First-principles data

Compound & Space group & Case & Theory & Remark & Result \\
\hline
Hf$_2$Ta$_3$NbN$_6$ (hafnium tantalum niobium nitride) & P$\bar{6}$m2 & - & PBEsol+DMFT & - & electronic specific-heat coefficient γ 7.15 mJ/(mol K²) \\
Sr$_2$Ni$_5$Si$_4$ (strontium nickel silicide) & C2/m & - & r2SCAN & - & energy above the convex hull 13 meV/atom; cohesive energy E$_c$ 4.71 eV atom⁻¹; DOS at the Fermi level 0.48 per eV per atom; bare electronic specific heat coefficient γ 12.4 mJ/(mol K²); ρ$_{calc}$ 5.22 g/cm³ \\
non-crystalline Cu$_{61}$Si$_{39}$ & - & - & r2SCAN & a learned potential made the glass; some cells are partly ordered & DOS at the Fermi level 0.26 per eV per atom; Sommerfeld parameter γ without mass enhancement 0.73 ×10⁻⁴ k_B/K per atom \\
Fe$_3$Ga$_4$ crystal & - & - & r2SCAN & - & volume change vs. the unreacted elements -14.2 %; formation energy (E$_{form}$) -73.5 kJ/mol; formation energy relative to competing phases 1.54 kJ/mol; Young's modulus 157 GPa; bulk modulus 118 GPa; shear modulus (μ) 62 GPa \\
HfTiFe$_2$Ir$_2$Ga$_2$ & P$\bar{4}$m2 & - & PBEsol+DMFT & - & electronic specific-heat coefficient γ 2.624 mJ/(mol K²) \\
BaMn$_3$S$_4$ (barium manganese sulfide) & P3$_1$21 & - & PET-OMat, harmonic, at constant volume, on a structure that the potential relaxed and DFT didn't & - & harmonic heat capacity at 298 K by a learned potential 186.4 J/(mol K) \\
Ca$_2$Ir$_{12}$Si$_7$ (calcium iridium silicide) & P$\bar{6}$ & - & r2SCAN & - & energy above the convex hull 0.0 meV/atom; cohesive energy E$_c$ 6.61 eV atom⁻¹; DOS at the Fermi level 0.28 per eV per atom; bare electronic specific heat coefficient γ 13.9 mJ/(mol K²); ρ$_{calc}$ 13.71 g/cm³; formation enthalpy with spin-orbit coupling -0.765 eV atom⁻¹ \\
Rb$_2$AgI (rubidium silver iodide) & P4/mmm & element: Ag & r2SCAN+rVV10, harmonic, at constant volume & - & constant-volume heat capacity at 298 K (r2SCAN, harmonic approximation) 99.2 J/(mol K) \\
Co & - & film, in (0001) orientation,, about 10 Å thick, with Rh for the outermost Co & PBEsol+DMFT & - & electronic specific-heat coefficient γ 9.100 mJ/(mol K²) \\
AuPd intermetallic & Pmma & on the lattice of AuAg & PBEsol+DMFT & - & electronic specific-heat coefficient γ 1.616 mJ/(mol K²) \\
TlSnAsTe3 & P21/m & - & r2SCAN+rVV10 & - & energy above the convex hull 58 meV/atom; cohesive energy E$_c$ 2.88 eV atom⁻¹; DOS at the Fermi level 0.12 per eV per atom; bare electronic specific heat coefficient γ 1.68 mJ/(mol K²); ρ$_{calc}$ 6.50 g/cm³; formation enthalpy with spin-orbit coupling -0.129 eV atom⁻¹ \\
YCo$_2$SiC & Cmcm & - & r2SCAN & - & energy above the convex hull 0.0 meV/atom; cohesive energy E$_c$ 5.73 eV atom⁻¹; DOS at the Fermi level 0.33 per eV per atom; bare electronic specific heat coefficient γ 3.95 mJ/(mol K²); ρ$_{calc}$ 6.38 g/cm³ \\
SrGaTaO$_5$ (strontium gallium tantalum oxide) & C2/c & - & r2SCAN & - & Cv (T = 50 K) 28.0 J/(mol K); Cv (T = 100 K) 68.8 J/(mol K); Cv (T = 200 K) 124.8 J/(mol K); Cv (T = 298 K) 153.6 J/(mol K); Cv (T = 600 K) 184.8 J/(mol K); Cv (T = 1000 K) 193.6 J/(mol K) \\
Sr2Ag3GaGe4 & P-4m2 & - & r2SCAN & - & energy above the convex hull 63 meV/atom; cohesive energy E$_c$ 3.37 eV atom⁻¹; DOS at the Fermi level 0.30 per eV per atom; bare electronic specific heat coefficient γ 7.1 mJ/(mol K²); ρ$_{calc}$ 6.62 g/cm³ \\
Ti$_4$InN (titanium indium nitride) & Cmcm & - & r2SCAN & - & energy above the convex hull 66 meV/atom; cohesive energy E$_c$ 5.12 eV atom⁻¹; DOS at the Fermi level 0.60 per eV per atom; bare electronic specific heat coefficient γ 8.46 mJ/(mol K²); ρ$_{calc}$ 5.81 g/cm³ \\
LaFeSi$_3$ (lanthanum iron silicide) & I4mm & -3% uniaxial strain along [110] & PBEsol+DMFT & - & electronic specific-heat coefficient γ 5.825 mJ/(mol K²) \\